cubic Ra<sub>2</sub>NiPuO<sub>6</sub> in Fm-3m by r2SCAN+U => enthalpy of formation -2.69 eV atom⁻¹
orthorhombic InCu<sub>5</sub>Sn<sub>2</sub> in Amm2 by vdW-DF-cx (remark: doubtful: it includes the strain energy of another functional's geometry) => enthalpy of formation 0.13 eV atom⁻¹
monoclinic CoTi<sub>2</sub>S<sub>4</sub> in C2/m by DFT (r2SCAN) => enthalpy of formation -1.34 eV atom⁻¹
Hf2Ti2N3 in I4/mmm by MACE-MPA-0 (machine-learned potential) => enthalpy of formation -1.62 eV atom⁻¹
orthorhombic Rb<sub>2</sub>CrCl<sub>4</sub>F<sub>2</sub> in Fmmm by r2SCAN+U+rVV10 => enthalpy of formation -2.08 eV atom⁻¹
klockmannite CuSe in P6<sub>3</sub>/mmc by HSEsol => enthalpy of formation -0.21 eV atom⁻¹ [lab value: formation enthalpy = -39.5 kJ/mol, or -0.205 eV/atom (α, 298.15 K, direct synthesis calorimetry)]
orthorhombic Rh<sub>6</sub>Ga<sub>5</sub>Sn in Cmmm by DFT (r2SCAN) => enthalpy of formation -0.63 eV atom⁻¹
inverse spinel MgFe<sub>2</sub>O<sub>4</sub> in Imma by DFT (r2SCAN) => enthalpy of formation -2.07 eV atom⁻¹ [lab value: MgFe2O4 (magnesioferrite, Fd-3m): formation enthalpy = -1427 kJ/mol (298.15 K)]